Calculated properties

NiRuP6 (C2/m) was studied in r2SCAN meta-GGA, where its Bader volume averaged over Ni sites equals 11.0 Å3, its Bader volume averaged over Ru sites equals 15.2 Å3 and its Bader volume averaged over P sites equals 16.2 Å3.

Within Boltzmann equation in the hybrid HSE06, HfSbTe (C2/m) (temperature: 300) is found to have a mean frequency-normalised phonon linewidth at room temperature from HSE06 Boltzmann transport of 0.40 % and a coherence (tunnelling) conductivity normalised to total κL at room temperature (HSE06 + BTE) of 0.67 %.

Within r2SCAN meta-GGA, Pt8Sb (110) (I4/mmm) (11.9 Å film) is found to have a ⟨dNN⟩ of 2.739 Å, a slab thickness between the outermost nuclei of 9.830 Å and a min. internuclear distance of 2.704 Å.

Within r2SCAN meta-GGA, Zr2IrSn (Pmn21) is found to have a total magnetic moment per atom of 0.00 μ_B/atom.

Within r2SCAN meta-GGA, Y3Co2B2N3 (I4/mmm) is found to have a bare intraband plasma frequency ħω_p of 2.47 eV, a minimum unscreened plasma energy over polarizations of 1.94 eV, a first (lowest) plasmon energy of 13.04 eV, a solar absorptivity of the opaque material of 59 %, a daylight transmittance of a 10 nm film of 41 % and an energy width ΔE of the hyperbolic window of 0.00 eV.

Electron transport in MgCdSe2 (P-4m2) was studied in r²SCAN+SOC, where its absolute Seebeck coefficient S(T = 300 K) at doping level N = 1e+18 cm⁻³ equals -270 uV/K, its absolute Seebeck coefficient S(T = 300 K) at doping level N = 1e+19 cm⁻³ equals -104 uV/K and its absolute Seebeck coefficient S(T = 300 K) at doping level N = 1e+20 cm⁻³ equals -27 uV/K.

Within r²SCAN+SOC, electrons in InSbS4 (P2/m) (remark: The undoped crystal's own electrons and holes change the coefficient by 10 μV/K or more up to 10¹⁸ per cm³ at 600 K and up to 10¹⁹ at 900 K, and the second set's often at heavier doping and lower temperature too. Those values hang on the gap, and on giving electrons and holes the same relaxation time. r2SCAN usually makes a gap too narrow. HSE06 gives these bands a gap of 1.13 eV) is found to have a maximum power factor divided by relaxation time at room temperature of 5.7 ×10¹⁰ W/(m K² s), a maximum power factor divided by relaxation time at 600 K of 15 ×10¹⁰ W/(m K² s) and a maximum power factor divided by relaxation time at 900 K of 30 ×10¹⁰ W/(m K² s).

Ca2LaSi6 (P6/mmm) was studied in DFT (PBEsol), where its ΔHf equals -0.48 eV/atom.

Within EAM (force field), D022 TaPd3 (I4/mmm) is found to have a lowest q = 0 optical phonon frequency ν_opt (minus sign if imaginary) of 98.15 cm-1.

Within r²SCAN+rVV10, I41/amd Sn(110) on P4/nmm TaMoN(001) is found to have a W_sep of 1.33 J m-2, a shortest interatomic distance across the interface of 2.97 Å and a work function of Sn minus that of TaMoN of 1.83 eV.

Within r²SCAN with HSE06 band edges, Sn on As's site in Ba3As2P4O16 (C2/c) (remark: further charges may be stable) is found to have a zero-phonon energy for electron capture at a centre of charge 0 of 3.84 eV, a reorganisation energy λ for electron capture by a centre of charge 0 of 1.64 eV, an average phonon energy for electron capture in charge state 0 of 63 meV, a lower bound on the HR factor for electron capture at charge 0 of 26.1, a classical barrier for nonradiative electron capture in the 0 charge state of 0.74 eV and an emission peak energy for radiative electron capture in charge state 0 of 2.20 eV.

Within r2SCAN meta-GGA, V3Ru4Ga (Pmmm) is found to have an absorptive part ε2 of the interband dielectric function averaged from 800 to 2500 nm of 32.